First-principles data

Calculations on YBiSbO4Br (space group I4/mmm) with MACE-MPA-0+D3(BJ) (machine-learned potential) yield a unit cell volume of 530.5 Å³ and a number of formula units Z of 4. With r²SCAN+rVV10, we obtain for AgBe3AlTe5 (space group P1) a unit cell volume (10 atoms) of 252.7 Å³.